Simulation summary

| compound | space group | method | result |
|---|---|---|---|
| AlCdBa$_2$Si$_2$ | P-6m2 | r2SCAN meta-GGA | atomic volume 29.1 Å3/atom |
| Ca$_2$CSb | I4/mmm | r2SCAN meta-GGA | net spin moment 0.00 μB per atom |